Computed values

| crystal | space group | functional | result |
|---|---|---|---|
| Pb6SSe2Te3 | C2/m, No. 12 | PBEsol | cell volume 725.7 Å³; number of atoms in the cell 24 |
| Al2AgS4 | P-42m, No. 111 | r²SCAN+D3(BJ)-ATM | unit cell volume (Z = 1) 151.5 Å³ |